First-principles data

[r2SCAN+U] orthorhombic MgCrO4 in Cmcm, element: Li: average lithium insertion voltage = 2.97 V, theoretical specific capacity for lithium insertion = 182 mAh/g